DFT results

We ran r2SCAN meta-GGA on YRuH5 [Immm, no. 71] and found that its average atomic basin volume of yttrium from Bader analysis is 13.9 Å³, its average atomic basin volume of ruthenium from Bader analysis is 16.6 Å³ and its average atomic basin volume of hydrogen from Bader analysis is 6.0 Å³.
When SrIrSn5 [P4/mmm, no. 123] is calculated with r2SCAN meta-GGA, the average atomic basin volume of strontium from Bader analysis is 18.2 Å³, the average atomic basin volume of iridium from Bader analysis is 24.3 Å³ and the average atomic basin volume of tin from Bader analysis is 26.7 Å³.
When W5CrIr6 [Immm, no. 71] is calculated with r2SCAN meta-GGA, the average atomic basin volume of tungsten from Bader analysis is 13.1 Å³, the average atomic basin volume of chromium from Bader analysis is 9.6 Å³ and the average atomic basin volume of iridium from Bader analysis is 16.8 Å³.
We ran r2SCAN+rVV10 on In7SnBi2 [P-1, no. 2] and found that its average atomic basin volume of indium from Bader analysis is 26.2 Å³, its average atomic basin volume of tin from Bader analysis is 28.4 Å³ and its average atomic basin volume of bismuth from Bader analysis is 32.5 Å³.
When ordered SrIn0.2Ga0.8 [P4/mmm, no. 123] is calculated with r2SCAN meta-GGA, the average atomic basin volume of strontium from Bader analysis is 21.3 Å³, the average atomic basin volume of indium from Bader analysis is 43.2 Å³ and the average atomic basin volume of gallium from Bader analysis is 38.3 Å³.
When BaRh2GaAs [I4mm, no. 107] is calculated with r2SCAN meta-GGA, the average atomic basin volume of barium from Bader analysis is 26.3 Å³, the average atomic basin volume of rhodium from Bader analysis is 19.9 Å³, the average atomic basin volume of gallium from Bader analysis is 19.2 Å³ and the average atomic basin volume of arsenic from Bader analysis is 21.6 Å³.
We ran r2SCAN meta-GGA on Ba2Sr3Ag4 [P21/c] and found that its average atomic basin volume of barium from Bader analysis is 34.8 Å³, its average atomic basin volume of strontium from Bader analysis is 24.2 Å³ and its average atomic basin volume of silver from Bader analysis is 44.4 Å³.
When MgIrAgZn [F-43m] is calculated with r2SCAN meta-GGA, the average atomic basin volume of magnesium from Bader analysis is 5.1 Å³, the average atomic basin volume of iridium from Bader analysis is 24.8 Å³, the average atomic basin volume of silver from Bader analysis is 18.3 Å³ and the average atomic basin volume of zinc from Bader analysis is 12.0 Å³.
When RhAl4 [C2/c] is calculated with r2SCAN meta-GGA, the average atomic basin volume of rhodium from Bader analysis is 36.3 Å³ and the average atomic basin volume of aluminum from Bader analysis is 10.9 Å³.
We ran r2SCAN meta-GGA on NiCuAs6 [C2/m, no. 12] and found that its average atomic basin volume of nickel from Bader analysis is 12.2 Å³, its average atomic basin volume of copper from Bader analysis is 12.7 Å³ and its average atomic basin volume of arsenic from Bader analysis is 20.8 Å³.
When LaAu2GaAl [P4/nmm, no. 129] is calculated with r2SCAN meta-GGA, the average atomic basin volume of lanthanum from Bader analysis is 22.3 Å³, the average atomic basin volume of gold from Bader analysis is 28.5 Å³, the average atomic basin volume of gallium from Bader analysis is 16.1 Å³ and the average atomic basin volume of aluminum from Bader analysis is 8.6 Å³.
We ran r2SCAN meta-GGA on SrPd3Te [I4mm, no. 107] and found that its average atomic basin volume of strontium from Bader analysis is 18.9 Å³, its average atomic basin volume of palladium from Bader analysis is 21.4 Å³ and its average atomic basin volume of tellurium from Bader analysis is 25.7 Å³.
When Ni4PdAu [F-43m, no. 216] is calculated with r2SCAN meta-GGA, the average atomic basin volume of nickel from Bader analysis is 10.4 Å³, the average atomic basin volume of palladium from Bader analysis is 15.2 Å³ and the average atomic basin volume of gold from Bader analysis is 17.3 Å³.
We ran r2SCAN+rVV10 on Na2MnZr2Te6 [C2/m, no. 12] and found that its average atomic basin volume of sodium from Bader analysis is 9.9 Å³, its average atomic basin volume of manganese from Bader analysis is 13.9 Å³, its average atomic basin volume of zirconium from Bader analysis is 15.1 Å³ and its average atomic basin volume of tellurium from Bader analysis is 44.4 Å³.
When RbAgMnCl4 [P2_1/m, no. 11] is calculated with r2SCAN+U+rVV10, the average atomic basin volume of rubidium from Bader analysis is 28.0 Å³, the average atomic basin volume of silver from Bader analysis is 20.6 Å³, the average atomic basin volume of manganese from Bader analysis is 13.1 Å³ and the average atomic basin volume of chlorine from Bader analysis is 31.2 Å³.
We ran r2SCAN meta-GGA on V2WFe [Pmma, no. 51] and found that its average atomic basin volume of vanadium from Bader analysis is 10.4 Å³, its average atomic basin volume of tungsten from Bader analysis is 18.6 Å³ and its average atomic basin volume of iron from Bader analysis is 14.6 Å³.
We ran r2SCAN meta-GGA on NaNbB4 [P6/mmm] and found that its average atomic basin volume of sodium from Bader analysis is 8.4 Å³, its average atomic basin volume of niobium from Bader analysis is 11.1 Å³ and its average atomic basin volume of boron from Bader analysis is 10.6 Å³.
When PbSiTe3 [C2/m, no. 12] is calculated with r2SCAN+rVV10, the average atomic basin volume of lead from Bader analysis is 32.6 Å³, the average atomic basin volume of silicon from Bader analysis is 15.9 Å³ and the average atomic basin volume of tellurium from Bader analysis is 40.9 Å³.
We ran r2SCAN meta-GGA on Ti2ZnGa [Fm-3m] and found that its average atomic basin volume of titanium from Bader analysis is 12.1 Å³, its average atomic basin volume of zinc from Bader analysis is 17.3 Å³ and its average atomic basin volume of gallium from Bader analysis is 20.1 Å³.
We ran r2SCAN meta-GGA on Ag5Au6Sb [Immm, no. 71] and found that its average atomic basin volume of silver from Bader analysis is 16.0 Å³, its average atomic basin volume of gold from Bader analysis is 19.4 Å³ and its average atomic basin volume of antimony from Bader analysis is 19.8 Å³.
When ZnSbN [Cm, no. 8] is calculated with r2SCAN+rVV10, the average atomic basin volume of zinc from Bader analysis is 15.7 Å³, the average atomic basin volume of antimony from Bader analysis is 36.0 Å³ and the average atomic basin volume of nitrogen from Bader analysis is 18.3 Å³.
When Na3Cd2PdO6 [C2/m, no. 12] is calculated with r2SCAN meta-GGA, the average atomic basin volume of sodium from Bader analysis is 8.0 Å³, the average atomic basin volume of cadmium from Bader analysis is 14.3 Å³, the average atomic basin volume of palladium from Bader analysis is 10.9 Å³ and the average atomic basin volume of oxygen from Bader analysis is 13.8 Å³.
We ran r2SCAN+rVV10 on C32H30N4O4 [P-1] and found that its average atomic basin volume of carbon from Bader analysis is 9.9 Å³, its average atomic basin volume of hydrogen from Bader analysis is 6.1 Å³, its average atomic basin volume of oxygen from Bader analysis is 14.3 Å³ and its average atomic basin volume of nitrogen from Bader analysis is 15.8 Å³.
When Rh2GeAs [Pmc2_1, no. 26] is calculated with r2SCAN meta-GGA, the average atomic basin volume of rhodium from Bader analysis is 15.9 Å³, the average atomic basin volume of germanium from Bader analysis is 13.8 Å³ and the average atomic basin volume of arsenic from Bader analysis is 15.7 Å³.
We ran r2SCAN+rVV10 on PON3H6 [P2_1/c, no. 14] and found that its average atomic basin volume of phosphorus from Bader analysis is 3.4 Å³, its average atomic basin volume of oxygen from Bader analysis is 17.5 Å³, its average atomic basin volume of nitrogen from Bader analysis is 18.0 Å³ and its average atomic basin volume of hydrogen from Bader analysis is 3.1 Å³.
We ran r2SCAN+U on RbBiCu2F8 [I422, no. 97] and found that its average atomic basin volume of rubidium from Bader analysis is 23.2 Å³, its average atomic basin volume of bismuth from Bader analysis is 15.9 Å³, its average atomic basin volume of copper from Bader analysis is 11.5 Å³ and its average atomic basin volume of fluorine from Bader analysis is 14.5 Å³.
We ran r2SCAN meta-GGA on Ag2PdCl6 [Pnnm, no. 58] and found that its average atomic basin volume of silver from Bader analysis is 18.9 Å³, its average atomic basin volume of palladium from Bader analysis is 13.0 Å³ and its average atomic basin volume of chlorine from Bader analysis is 27.3 Å³.
When antifluorite Rb2Se [Fm-3m, no. 225] is calculated with r2SCAN+rVV10, the average atomic basin volume of rubidium from Bader analysis is 31.7 Å³ and the average atomic basin volume of selenium from Bader analysis is 53.4 Å³.
We ran r2SCAN meta-GGA on SrZnGaGe2 [I-4m2, no. 119] and found that its average atomic basin volume of strontium from Bader analysis is 19.6 Å³, its average atomic basin volume of zinc from Bader analysis is 17.7 Å³, its average atomic basin volume of gallium from Bader analysis is 19.9 Å³ and its average atomic basin volume of germanium from Bader analysis is 24.5 Å³.
We ran r2SCAN meta-GGA on ordered Mg2In2.5Ga0.5 [P-1, no. 2] and found that its average atomic basin volume of magnesium from Bader analysis is 8.2 Å³, its average atomic basin volume of indium from Bader analysis is 32.9 Å³ and its average atomic basin volume of gallium from Bader analysis is 28.5 Å³.
When Sr2CuZn [R3m, no. 160] is calculated with r2SCAN+rVV10, the average atomic basin volume of strontium from Bader analysis is 35.0 Å³, the average atomic basin volume of copper from Bader analysis is 28.4 Å³ and the average atomic basin volume of zinc from Bader analysis is 30.1 Å³.
When Zr2NbAl2 [P4/mbm, no. 127] is calculated with r2SCAN meta-GGA, the average atomic basin volume of zirconium from Bader analysis is 16.8 Å³, the average atomic basin volume of niobium from Bader analysis is 23.3 Å³ and the average atomic basin volume of aluminum from Bader analysis is 20.6 Å³.